Task: estimate the r2SCAN result for BaNiCuSb2 (barium nickel copper antimonide) (No. 119).
Answer: conventional cell volume 233.4 Å³ and number of formula units Z 2

Q: What does r2SCAN give for Pb3Hg3SeTe4S (No. 8)?
A: The conventional cell volume is 825.4 Å³ and the number of atoms in the cell is 24.

Q: What does r2SCAN give for Sr2TiO3 (Immm)?
A: The unit cell volume is 183.4 Å³, the number of formula units Z is 2 and the volume per atom is 15.28 Å³.

Task: estimate the r2SCAN result for LaNbGe3 (lanthanum niobium germanide) (No. 194).
Answer: unit cell volume 208.1 Å³, number of atoms in the cell 10 and volume per atom 20.81 Å³

Q: What does PBE give for ScFeO3 (R32) (remark: not the ground state)?
A: The conventional cell volume (hexagonal axes, Z = 6) is 338.4 Å³.

Q: What does r2SCAN give for La2MgZnSe5 (lanthanum magnesium zinc selenide) (No. 36)?
A: The volume of the unit cell (Z = 4) is 880.9 Å³.

Task: estimate the r2SCAN result for YTi2S4I (P4/mmm).
Answer: unit cell volume 206.2 Å³ and number of formula units Z 1

Task: estimate the r²SCAN+rVV10 result for BaSbAs2 (No. 12).
Answer: unit-cell volume 474.9 Å³ and number of atoms in the cell 16